nitrous oxide (No. 62) by PET-OMAD-S+D3(BJ) (machine-learned potential) → unit cell volume 189.5 Å³, number of formula units Z 4
K2CaPbBr6 (No. 225) by DFT (r2SCAN) → unit cell volume (Z = 4) 1560 Å³
HfCo2SiC (No. 63) by DFT (r2SCAN) → unit cell volume (20 atoms) 236.6 Å³
Pd3PtNi8 (C2/m) by DFT-PBEsol → unit cell volume 287.2 Å³, number of formula units Z 2
Hf2Sn (I4/mcm) by DFT (r2SCAN) → unit cell volume (Z = 4) 264.9 Å³, volume per atom 22.08 Å³
face-centered cubic molybdenum by MACE-MPA-0 (machine-learned potential) → unit cell volume 65.27 Å³, number of atoms in the cell 4, volume per atom 16.32 Å³
NaCoNiAs2 (No. 119) by DFT (r2SCAN) → unit cell volume 161.8 Å³, number of formula units Z 2
Na3Cl2Br (No. 187) by PBEsol+D3 → unit cell volume 138.7 Å³, number of atoms in the cell 6